DFT results

At the r2SCAN+rVV10 level, UO2(SO3) in P21/m, No. 11 shows a unit cell volume of 205.9 Å³, a number of formula units Z of 2 and a volume per atom of 14.71 Å³. According to rVV10, CS2 in R-3c has a unit cell volume (hexagonal axes, 72 atoms) of 1815 Å³. At the LDA level, InAlBi2 in Pmmn, No. 59 shows a unit cell volume of 213.8 Å³, a number of formula units Z of 2 and a volume per atom of 26.73 Å³. According to SevenNet-0 (machine-learned potential), NdRuSi3 in I4mm, No. 107 has a unit cell volume (Z = 2) of 178.5 Å³. At the HSE06 level, SnGe3Si6 in I-4m2, No. 119 shows a unit cell volume of 443.2 Å³ and a number of formula units Z of 2. According to PBEsol, Zn2SSe in P-4m2 has a unit cell volume (4 atoms) of 82.95 Å³. At the PBEsol+D3(BJ) level, Ba2MgS2Cl2 in I4/mmm, No. 139 shows a unit cell volume (14 atoms) of 365.1 Å³. According to r2SCAN+D3(BJ), Hf2TeSeS8 in P-1, No. 2 has a unit cell volume of 273.1 Å³, a number of formula units Z of 1 and a volume per atom of 22.76 Å³. At the r2SCAN level, Ir5Ni2Ge4 in P3m1 shows a unit cell volume of 159.6 Å³, a number of atoms in the cell of 11 and a volume per atom of 14.51 Å³. According to PBE+D3, full-Heusler Fe2MnSi has a unit cell volume (16 atoms) of 170.1 Å³. According to rev-vdW-DF2, TiSeTe in P-6m2 has a unit cell volume of 146.3 Å³ and a number of formula units Z of 2. At the PBEsol level, HfTi3C4 in R-3m, No. 166 shows a unit cell volume (hexagonal axes) of 251.8 Å³ and a number of formula units Z of 3. At the r2SCAN level, CaAg2RuF8 in P2/m, No. 10 shows a unit cell volume (12 atoms) of 173.8 Å³. At the r2SCAN level, La2CuAgAs2O2 in P-4m2 shows a unit cell volume of 151.4 Å³ and a number of atoms in the cell of 8. According to vdW-DF-cx, Li4Ca3 in I4/mmm, No. 139 has a unit cell volume of 414.3 Å³ and a number of formula units Z of 2. According to LDA, SnSSe in P63mc has a unit cell volume (Z = 2) of 139.1 Å³. According to PBE+D3(BJ), W2Se3Te in C2/m, No. 12 has a unit cell volume of 505.7 Å³ and a number of formula units Z of 4. According to MEAM (force field), hcp Y in P63/mmc has a unit cell volume (2 atoms) of 66.35 Å³ and a volume per atom of 33.18 Å³. According to r2SCAN, Ba3CaTi4O12 in P4mm has a unit cell volume of 253.2 Å³ and a number of formula units Z of 1. At the r2SCAN level, SrCdO2 in P4/mmm shows a unit cell volume (Z = 1) of 60.27 Å³ and a volume per atom of 15.07 Å³. According to PET-MAD-S 1.6 (machine-learned potential), SnSiO4 in P2, No. 3 has a unit cell volume (18 atoms) of 271.2 Å³. According to HSE06, MgGaAs in C2 has a unit cell volume of 271.0 Å³ and a number of atoms in the cell of 12. At the r2SCAN level, Ba2HfPbO6 in P4/mmm, No. 123 shows a unit cell volume of 151.3 Å³, a number of atoms in the cell of 10 and a volume per atom of 15.13 Å³. According to MACE-MPA-0 (machine-learned potential), half-Heusler TaFeSb has a unit cell volume of 206.0 Å³ and a number of atoms in the cell of 12. At the PBE level, hexagonal LiO in P63/mmc shows a unit cell volume of 66.35 Å³ and a number of atoms in the cell of 8. At the r2SCAN level, HfPdCuIn in F-43m, No. 216 shows a unit cell volume (16 atoms) of 269.3 Å³ and a volume per atom of 16.83 Å³. At the r2SCANh level, Sr4Ti5Si4O22 in C2/m shows a unit cell volume (70 atoms) of 844.9 Å³. At the r2SCAN level, Mg3Ni7B2 in R-3m, No. 166 shows a unit cell volume (hexagonal axes, 36 atoms) of 418.0 Å³. According to r2SCAN+rVV10, K3AuH2 in P21/m has a unit cell volume (Z = 2) of 316.3 Å³ and a volume per atom of 26.36 Å³. According to SevenNet-l3i5 (machine-learned potential), CaCu2O2 in I41/amd, No. 141 has a unit cell volume (20 atoms) of 269.9 Å³. At the PBEsol level, Nb3W2 in I4/mmm, No. 139 shows a unit cell volume of 166.6 Å³ and a number of atoms in the cell of 10. At the r2SCAN+rVV10 level, TiVO4 in Cmc21 shows a unit cell volume (48 atoms) of 554.4 Å³.